Computed values

Cu2ZnGeTe2S2 (C2), (10-1) surface | r²SCAN+rVV10 | specific surface energy: 0.56 J m⁻²
YZn4Ga2 (No. 65), (100) slab, thickness t = 10.1 Å | PET-OMAD-S (machine-learned potential) | specific surface energy: 1.13 J m⁻²
K3ZnH5 (No. 140), (101) slab, a half-occupied layer of H termination above H and K | r2SCAN | specific surface energy: 0.33 J m⁻²
La4Mg3O9 (No. 9), (110) slab | r2SCAN | specific surface energy: 0.95 J m⁻²
Zr2TiC2 (C2/m), (010) surface | r2SCAN | specific surface energy: 2.29 J m⁻²
YAlSi2 (No. 164), (0001) slab, Al termination above Si | r2SCAN | specific surface energy: 0.79 J m⁻²
FeWO4 (P2/c), (001) surface | r2SCAN | specific surface energy: 0.58 J m⁻²
YRu3B2 (No. 191), (11-20) slab, a half-occupied layer of Ru termination above YRuB2 | r2SCAN | specific surface energy: 2.31 J m⁻²
FeGa (No. 166), (10-11) slab | r2SCAN | specific surface energy: 1.47 J m⁻²
YFe2Ge2 (I4/mmm), (102) surface | r2SCAN | specific surface energy: 1.44 J m⁻²
CaSnF6 (No. 225), (100) slab, F termination above CaSnF4 | r2SCAN | specific surface energy: 0.35 J m⁻²
Cr(IO3)(SeO3) (No. 143), (01-11) slab | r²SCAN+U (remark: may be polar) | specific surface energy: 0.66 J m⁻²
alpha-BaAl2Ge2, (001) slab, Ba termination above Ge | r2SCAN | specific surface energy: 0.77 J m⁻²
FeTaSe3 (No. 11), (100) slab | r²SCAN+rVV10 | specific surface energy: 0.17 J m⁻²
CaZn2N2 (No. 164), (10-11) slab | r2SCAN | specific surface energy: 0.94 J m⁻²
In2AlNP2 (No. 44), (010) slab, thickness t = 9.8 Å | LDA (remark: doubtful: it includes the strain energy of another functional's geometry) | specific surface energy: 0.95 J m⁻²
pyrite-type osmium disulfide (No. 205), (111) slab | r²SCAN+rVV10 | specific surface energy: 2.10 J m⁻²
vanadium diselenide (No. 58), (120) slab | r²SCAN+rVV10 (remark: may be polar) | specific surface energy: 0.81 J m⁻²
Nb2Mn3Ni (No. 194), (10-10) slab, Mn termination above 2 Nb | r2SCAN | specific surface energy: 2.16 J m⁻²
CaY2O2 (No. 139), (001) slab | r²SCAN+rVV10 | specific surface energy: 0.77 J m⁻²
SrI2 (Pbca), (010) surface, 7.6 Å film | PBEsol | specific surface energy: 0.13 J m⁻²
Ra2HfTiO6 (Fm-3m), (211) surface | r2SCAN | specific surface energy: 1.05 J m⁻²
Ni4B9N9Br8 (No. 156), (10-13) slab | r²SCAN+rVV10 (remark: may be polar) | specific surface energy: 1.06 J m⁻²
magnesium telluride (No. 216), (110) slab | r²SCAN+rVV10 | specific surface energy: 0.47 J m⁻²